Simulation summary

| crystal | space group | theory | remark | result |
|---|---|---|---|---|
| intermetallic Ba2NiIr | R3m | r2SCAN+rVV10 | elastically unstable | elastic constant (C11) 83.5 GPa; elastic constant (C12) 37.9 GPa; elastic constant (C13) 3.3 GPa; elastic constant (C33) 23.8 GPa; elastic constant (C44) -0.9 GPa; elastic constant (C14) -0.1 GPa |
| C8H12BrNO3 | P1 | r2SCAN+rVV10 | - | elastic constant (C44) 7.1 GPa; elastic constant (C55) 4.3 GPa; elastic constant (C66) 8.6 GPa; elastic constant (C14) 2.3 GPa; elastic constant (C15) 0.2 GPa; elastic constant (C16) 0.7 GPa |
| intermetallic ScMnAu4 | P4/mmm | DFT (r2SCAN) | - | elastic constant (C11) 150 GPa; elastic constant (C12) 120 GPa; elastic constant (C13) 108 GPa; elastic constant (C33) 199 GPa; elastic constant (C44) 47.4 GPa; elastic constant (C66) 85.1 GPa |
| lanthanum palladium germanide La2Pd5Ge2 | P4/mmm | DFT (r2SCAN) | - | elastic constant (C11) 143 GPa; elastic constant (C12) 84.9 GPa; elastic constant (C13) 98.9 GPa; elastic constant (C33) 158 GPa; elastic constant (C44) 48.9 GPa; elastic constant (C66) 34.7 GPa |
| scandium tungsten indium carbide Sc4W2In3C3 | C2/c | DFT (r2SCAN) | - | elastic constant (C46) -2.0 GPa |
| strontium palladium platinum nitride Sr2PdPtN2 | Pmmm | DFT (r2SCAN) | - | elastic constant (C11) 324 GPa; elastic constant (C12) 68.9 GPa; elastic constant (C13) 47.5 GPa; elastic constant (C22) 224 GPa; elastic constant (C23) 45.9 GPa; elastic constant (C33) 118 GPa |
| ZnIn3AsTe4 | P1 | r2SCAN+rVV10 | - | elastic constant (C24) -7.1 GPa; elastic constant (C25) 0.3 GPa; elastic constant (C26) -0.1 GPa; elastic constant (C34) 6.6 GPa; elastic constant (C35) -0.3 GPa; elastic constant (C36) 0.2 GPa |
| C20H30Cl2O2P2Pt | P-1 | r2SCAN+rVV10 | - | elastic constant (C44) 7.4 GPa; elastic constant (C55) 3.1 GPa; elastic constant (C66) 6.3 GPa; elastic constant (C14) 2.1 GPa; elastic constant (C15) 0.1 GPa; elastic constant (C16) 0.5 GPa |
| intermetallic Pr5Ni6In11 | Cmmm | DFT (r2SCAN) | - | elastic constant (C44) 44.1 GPa; elastic constant (C55) 50.9 GPa; elastic constant (C66) 40.2 GPa |
| BF4In | Pnma | DFT (r2SCAN) | - | elastic constant (C11) 27.1 GPa; elastic constant (C12) 21.9 GPa; elastic constant (C13) 12.6 GPa; elastic constant (C22) 26.3 GPa; elastic constant (C23) 11.8 GPa; elastic constant (C33) 25.0 GPa |
| barium gold phosphide Ba2AuP3 | P2_1/c | r2SCAN+rVV10 | - | elastic constant (C44) 28.7 GPa; elastic constant (C55) 28.5 GPa; elastic constant (C66) 33.6 GPa; elastic constant (C15) -0.7 GPa; elastic constant (C25) -4.7 GPa; elastic constant (C35) -1.6 GPa |
| intermetallic HfTiZn17 | R3m | DFT (r2SCAN) | - | elastic constant (C11) 190 GPa; elastic constant (C12) 69.2 GPa; elastic constant (C13) 57.6 GPa; elastic constant (C33) 194 GPa; elastic constant (C44) 63.5 GPa; elastic constant (C14) -2.2 GPa |